First-principles data

* ZnO$_{2}$ (zinc dioxide) (Pa-3, #205), substitutional Cu on the Zn site: the study of a defect (r²SCAN, against HSE06's band edges) defect's formation energy in mid-gap, under the growth that favours it -0.24 eV
* orthorhombic perovskite lead(II) zirconate (Pbam, #55), substitutional Sb on the Zr site: the study of a defect (r²SCAN, against HSE06's band edges) defect's formation energy in mid-gap, under the growth that favours it -0.17 eV
* SnO (tin(II) oxide) (Pmn2$_{1}$, #31), substitutional N on the O site: the study of a defect (r²SCAN+rVV10, against HSE06's band edges) defect's formation energy in mid-gap, under the growth that favours it 1.69 eV